First-principles data

| Crystal | Symmetry | Case | Theory | Result |
|---|---|---|---|---|
| SrO2 | Pnma | - | GGA-PBEsol | 50th-percentile optical transition energy 9.637 eV |
| cubic perovskite SrTiO3 | - | - | LAK | 50th-percentile optical transition energy 6.435 eV |
| InSbSSe2 | P3m1 | - | r²SCAN+rVV10 | 50th-percentile optical transition energy 3.417 eV |
| SrMgPF | P4/nmm | - | r²SCAN | 50th-percentile optical transition energy 5.236 eV |
| MgSiO3 post-perovskite | Cmcm | -1% biaxial strain in the (001) plane | SCAN+rVV10 | 50th-percentile optical transition energy 14.62 eV |
| BiPO4 | I41/amd | - | GGA-PBEsol | 50th-percentile optical transition energy 7.605 eV |
| Al4CO4 | Cmc2_1 | -1% uniaxial strain along [100] | v2-sregTM | 50th-percentile optical transition energy 9.131 eV |
| MgCdAgInS4 | Cm | +1.8% shear strain between [001] and [010] | GGA-PBEsol | 50th-percentile optical transition energy 5.161 eV; strain energy 0.382 meV atom⁻¹; shear component of the stress tensor 0.289 GPa |
| NaZrPO5 | C2/c | +1.2% biaxial strain in the (001) plane | r²SCAN | 50th-percentile optical transition energy 10.44 eV; strain energy 1.659 meV atom⁻¹; avg. in-plane stress (+ = tension) 1.962 GPa |
| Sr2Mg2SiGe | Pmc2_1 | - | r²SCAN | 50th-percentile optical transition energy 2.450 eV |
| CuPN2 | I-42d | - | mBJ | 50th-percentile optical transition energy 9.037 eV |
| CaZrPb2O6 | F-43m | - | GGA-PBEsol | 50th-percentile optical transition energy 5.874 eV |